When NaFeI4 [I-4] is calculated with TASK, the highest spin magnetic moment among all atomic sites is 3.858 μB.
We ran r2SCAN+U on Br12 Cs3 Pu4 [Im$\bar{3}$] and found that its magnetic moment is 1.21 μB per atom.
When In12Ga6Bi [P-1] is calculated with r2SCAN, the n(In 5s) per atom summed over filled states is 1.2, the mean energy of the filled indium 5s states measured from the Fermi level is -4.87 eV, the n(In 5p) per atom summed over filled states is 1.7, the mean energy of the filled indium 5p states measured from the Fermi level is -3.50 eV, the n(Ga 4s) per atom summed over filled states is 1.2 and the mean energy of the filled gallium 4s states measured from the Fermi level is -6.00 eV.
When Ta12W12Os5Au3 [Im-3] is calculated with r2SCAN, the V/N is 16.5 A^3/atom.